trigonal LaRhIrO6 in P-31c by r²SCAN shifted to the HSE06 gap => refractive index at long wavelengths 3.31, electronic permittivity 11.0, refractive index at 589 nm 1.08, birefringence at long wavelengths 0.767, birefringence at 589 nm 1.240, onset of direct absorption at 1 per μm 1.21 eV
rhombohedral ScCuGa2 in R-3m by GGA-PBEsol => elastic constant C13 57.97 GPa, elastic constant C33 111.4 GPa, elastic constant C44 54.92 GPa, Drude plasma energy (mean over directions) 5.051 eV, Drude plasma energy (in the basal plane) 5.089 eV, Drude plasma energy (along c) 4.973 eV
monoclinic CsRbHfF4Br2 in Cm, (1+1) SL by PET-MAD-S 1.6+D3(BJ) (machine-learned potential) (remark: doubtful: it relaxed to a cell whose proportions differ from the given one's by over 8%) => volume 25.0 Å³ per atom
triclinic Ga2B in P1 by r²SCAN => energy of formation 0.07 eV per atom
triclinic MgAuO2 in P-1 by r²SCAN => energy above hull 84 meV/atom, cohesive energy 4.19 eV/atom, density 8.44 g/cm³, formation energy with spin-orbit coupling -1.490 eV/atom
orthorhombic Mn2TiS4 in Imma by r²SCAN => nearest neighbours (Mn–S) 2.36 Å, nearest neighbours (Ti–S) 2.44 Å
tetragonal ZrAgAl2 in P4/mmm by r²SCAN => colour CIELAB (L*) 73, colour CIELAB (a*) -1, colour CIELAB (b*) -5, colour CIELAB (C*) 5
Sc4CSeS2 in P2/m by r²SCAN => field gradient Vzz (C) -0.31 ×10²¹ V/m², field gradient's asymmetry (C) 0.23, field gradient Vzz (Se) 3.78 ×10²¹ V/m², field gradient's asymmetry (Se) 0.72
trigonal BaYb2Sb2 in P-3m1 by HSE => theoretical band gap 1.44 eV
non-crystalline hafnium zirconium oxynitride (Hf0.8Zr0.2O0.8N0.8) by r²SCAN+rVV10 (remark: a learned potential made the glass) => electronic dielectric constant 6.26, static dielectric constant 29.2
tetragonal tin antimonide in I4mm by r²SCAN+rVV10 => interband ε2 (0.5 eV) 0.04, interband ε2 (0.75 eV) 2.8, interband ε2 (1 eV) 20, interband ε2 (1.25 eV) 19, interband ε2 (1.5 eV) 25, interband ε2 (2 eV) 25
La2S3 in Pnma by r²SCAN+rVV10 => bulk modulus 77 GPa